{"compound": "Ag2GeS2Te", "space_group": "Cmc21", "method": "r²SCAN", "cell volume [Å³]": 605.9, "number of atoms in the cell": 24}
{"compound": "orthorhombic CuAgTl2S2", "space_group": "Pccm, no. 49", "method": "r²SCAN", "cell volume (12 atoms) [Å³]": 272.0}
{"compound": "monoclinic AlMn6Si", "space_group": "C2/m, no. 12", "method": "r²SCAN", "cell volume (Z = 2) [Å³]": 212.0}
{"compound": "orthorhombic Ga8P7As", "space_group": "Fmm2, no. 42", "method": "GFN1-xTB (tight binding)", "cell volume [Å³]": 1451, "number of formula units Z": 4, "volume per atom [Å³]": 22.68}
{"compound": "orthorhombic Sn2V5TiO2", "space_group": "Amm2, no. 38", "method": "r²SCAN", "cell volume (Z = 2) [Å³]": 278.5}
{"compound": "monoclinic AlGaMn4P4", "space_group": "C2/m, no. 12", "method": "SevenNet-0 (machine-learned potential)", "remark": "doubtful: it relaxed to a cell whose proportions differ from the given one's by over 8%", "cell volume [Å³]": 251.3, "number of atoms in the cell": 20, "volume per atom [Å³]": 12.57}
{"compound": "rhombohedral AlScO3", "space_group": "R3c, no. 161", "method": "rigid-ion Morse (force field)", "cell volume (hexagonal axes, 30 atoms) [Å³]": 301.2, "volume per atom [Å³]": 10.04}
{"compound": "trigonal Mn2BaP2", "space_group": "P-3m1, no. 164", "method": "GGA-PBEsol", "cell volume [Å³]": 92.44, "number of formula units Z": 1, "volume per atom [Å³]": 18.49}
{"compound": "orthorhombic ZnHg2SSe2", "space_group": "Imm2, no. 44", "method": "HISS+SOC", "cell volume (12 atoms) [Å³]": 302.8, "volume per atom [Å³]": 25.23}
{"compound": "TiSi2-type TiGe2", "method": "HSE03", "cell volume (24 atoms) [Å³]": 377.7}
{"compound": "EuRu2Ge2", "space_group": "I4/mmm", "method": "SevenNet-0 (machine-learned potential)", "cell volume (Z = 2) [Å³]": 189.4, "volume per atom [Å³]": 18.94}
{"compound": "HfSn2S5Se", "space_group": "P3m1", "method": "rVV10", "cell volume [Å³]": 215.3, "number of formula units Z": 1}
{"compound": "cubic Al2CoLi", "space_group": "Fm-3m, no. 225", "method": "GGA-PBE", "cell volume [Å³]": 201.2, "number of atoms in the cell": 16, "volume per atom [Å³]": 12.57}
{"compound": "orthorhombic CoLuSi3", "space_group": "Cmmm, no. 65", "method": "GGA-PBE", "cell volume [Å³]": 317.4, "number of formula units Z": 4}
{"compound": "rhombohedral NiBa2Te3O12", "space_group": "R-3m, no. 166", "method": "r2SCAN+U", "cell volume (hexagonal axes) [Å³]": 778.1, "number of atoms in the cell": 54}
{"compound": "LiCeCu2P2", "space_group": "P-3m1", "method": "MACE-MPA-0 (machine-learned potential)", "cell volume [Å³]": 93.91, "number of formula units Z": 1}
{"compound": "tetragonal Fe2UGeSi", "space_group": "I4mm, no. 107", "method": "r²SCAN", "cell volume (10 atoms) [Å³]": 162.8}
{"compound": "triclinic Nb2Cs2TeSSe4", "space_group": "P1, no. 1", "method": "GGA-PBEsol", "cell volume [Å³]": 325.2, "number of atoms in the cell": 10, "volume per atom [Å³]": 32.52}
{"compound": "tetragonal Zn5CuPd2", "space_group": "I4/mmm, no. 139", "method": "HSE06", "cell volume (Z = 2) [Å³]": 224.2, "volume per atom [Å³]": 14.01}
{"compound": "HfPd9Ga2", "space_group": "P4/mmm", "method": "BEEF-vdW", "cell volume (Z = 1) [Å³]": 189.7}
{"compound": "rhombohedral GaIn3PAs3", "space_group": "R3m, no. 160", "method": "LDA", "cell volume (hexagonal axes) [Å³]": 611.8, "number of atoms in the cell": 24}
{"compound": "orthorhombic Ag2W3", "space_group": "Fmmm, no. 69", "method": "GGA-PBEsol", "cell volume (Z = 4) [Å³]": 321.1}
{"compound": "MgCrP2O7", "space_group": "C2", "method": "HSE06", "cell volume [Å³]": 243.5, "number of atoms in the cell": 22, "volume per atom [Å³]": 11.07}
{"compound": "monoclinic SnInAg", "space_group": "Cm, no. 8", "method": "GGA-PBE", "cell volume [Å³]": 143.0, "number of formula units Z": 2}
{"compound": "Mg2MnF6", "space_group": "P-31m", "method": "r2SCAN+U", "cell volume (9 atoms) [Å³]": 103.4}
{"compound": "rhombohedral YCaSeS", "space_group": "R3m, no. 160", "method": "r2SCAN+rVV10", "cell volume (hexagonal axes) [Å³]": 276.0, "number of atoms in the cell": 12}
{"compound": "orthorhombic Ga6Fe4Mn2Sc", "space_group": "Immm, no. 71", "method": "r²SCAN", "cell volume [Å³]": 365.6, "number of formula units Z": 2}
{"compound": "tetragonal RbK3Cl8F4", "space_group": "I4/mmm, no. 139", "method": "PET-MAD-S 1.6+D3(BJ) (machine-learned potential)", "cell volume [Å³]": 785.2, "number of formula units Z": 2}
{"compound": "orthorhombic Nb4Ta4SiCN4", "space_group": "C222, no. 21", "method": "GGA-PBEsol", "cell volume [Å³]": 357.8, "number of formula units Z": 2}
{"compound": "orthorhombic Sn2Ca12SiGeO4", "space_group": "Pmm2, no. 25", "method": "SevenNet-l3i5+D3(BJ) (machine-learned potential)", "cell volume [Å³]": 424.0, "number of atoms in the cell": 20}
{"compound": "orthorhombic Ti2SrBaO6", "space_group": "Amm2, no. 38", "method": "revPBE", "cell volume [Å³]": 264.9, "number of atoms in the cell": 20}
{"compound": "rhombohedral Sn2Pd4MgSr", "space_group": "R-3m, no. 166", "method": "r²SCAN", "cell volume (hexagonal axes, Z = 3) [Å³]": 481.9}